When CoMn5Ta6 in Immm, #71 is calculated with r2SCAN, the unit cell volume (Z = 2) is 340.1 Å³ and the volume per atom is 14.17 Å³.